TlCoFeAs2 [P4/nmm]
functional: r2SCAN meta-GGA
volume of the unit cell (10 atoms): 202.1 Å³
volume per atom: 20.21 Å³

Li2MgGe [F-43m]
functional: revTPSS
volume of the unit cell: 264.6 Å³
number of atoms in the cell: 16
volume per atom: 16.54 Å³

SnC [P6_3mc]
functional: PET-OMat-S (machine-learned potential)
volume of the unit cell: 131.2 Å³
number of formula units Z: 4
volume per atom: 16.40 Å³

TaNbN [P4/nmm]
functional: LAK
volume of the unit cell: 81.29 Å³
number of atoms in the cell: 6

stibnite Sb2S3 [Pnma]
functional: r2SCAN0
volume of the unit cell: 520.0 Å³
number of atoms in the cell: 20

Ti3Sn2S5Se5 [P3m1]
functional: r2SCAN+D3(BJ)
volume of the unit cell: 333.2 Å³
number of atoms in the cell: 15
volume per atom: 22.21 Å³

bixbyite-type Tm2S3
functional: rev-vdW-DF2
volume of the unit cell (80 atoms): 1934 Å³

PbSr3Se4 [Pmmm]
functional: PET-MAD-S 1.6 (machine-learned potential)
volume of the unit cell: 244.2 Å³
number of formula units Z: 1
volume per atom: 30.53 Å³

Ba2Si [Pnma]
functional: PET-OMAD-S (machine-learned potential)
volume of the unit cell (12 atoms): 434.3 Å³
volume per atom: 36.20 Å³

W4YNa5O16 [I4_1/a]
functional: r2SCAN meta-GGA
volume of the unit cell: 1473 Å³
number of atoms in the cell: 104

211 MAX phase AlZr2C
functional: r2SCAN meta-GGA
volume of the unit cell: 139.2 Å³
number of atoms in the cell: 8

PdBeF6 [P1]
functional: r2SCAN+rVV10
volume of the unit cell: 88.00 Å³
number of atoms in the cell: 8

α-Zn2BaAs2
functional: r2SCAN+D3
volume of the unit cell (Z = 4): 453.8 Å³
volume per atom: 22.69 Å³

Ta2Cd2O7 [C2/m]
functional: r2SCAN meta-GGA
volume of the unit cell (22 atoms): 340.1 Å³

Cu2SrBa3Si4O14 [Cm]
functional: MACE-MPA-0 (machine-learned potential)
volume of the unit cell: 742.0 Å³
number of formula units Z: 2

Co12Lu2P7 [P-6]
functional: r2SCAN meta-GGA
volume of the unit cell (21 atoms): 243.0 Å³
volume per atom: 11.57 Å³

Sr3SiO [Imma]
functional: PET-OMAD-S (machine-learned potential)
volume of the unit cell: 496.5 Å³
number of atoms in the cell: 20

Er3CoZn10 [Immm]
functional: DFT (PBE)
volume of the unit cell: 483.6 Å³
number of formula units Z: 2
volume per atom: 17.27 Å³

monoclinic B2S3
functional: LAK
volume of the unit cell: 832.0 Å³
number of atoms in the cell: 40
volume per atom: 20.80 Å³

TaTi [Cmmm]
functional: EAM (force field)
volume of the unit cell (Z = 10): 358.1 Å³
volume per atom: 17.90 Å³

Al2CuFe8Dy [I4_1/amd]
functional: DFT (PBE)
volume of the unit cell: 649.0 Å³
number of formula units Z: 4

CdPbSeTe [R3m]
functional: DFT (PBE)
volume of the unit cell (hexagonal axes, Z = 3): 348.7 Å³

NiCdSrK2S4 [Cm]
functional: DFT (PBEsol)
volume of the unit cell: 455.5 Å³
number of atoms in the cell: 18

Ti2S [P6_3/mmc]
functional: AM05
volume of the unit cell (6 atoms): 93.47 Å³
volume per atom: 15.58 Å³